| crystal | space group | theory | real part ε_1 of the complex permittivity for 633 nm light | ε″(633 nm) |
|---|---|---|---|---|
| YSc2Cu4Ge2Si2 | Immm | r²SCAN | 11 | 21 |